DFT results

| compound | symmetry | functional | excess of the least direct gap over the band gap by DD-r2SCANH [eV] |
|---|---|---|---|
| monoclinic K2P4O11 | C2, no. 5 | DD-r2SCANH | 0.02 |
| rhombohedral K3Au3P2 | R-3m, no. 166 | DD-r2SCANH with spin-orbit coupling | 0.00 |
| K4HfTiO6 | Cm | DD-r2SCANH with spin-orbit coupling | 0.03 |
| orthorhombic LiCuS | Pnma, no. 62 | DD-r2SCANH with spin-orbit coupling | 0.15 |